compound  theory  remark  calculated optical band gap (Tauc) [eV]  refractive index at 633 nm
melt-quenched amorphous Zr–Ti–Bi–O (22.1 at.% Zr, 7.5 at.% Ti, 4.4 at.% Bi and 65.9 at.% O)  r²SCAN with HSE06's shift  a learned potential made the glass  4.02  2.270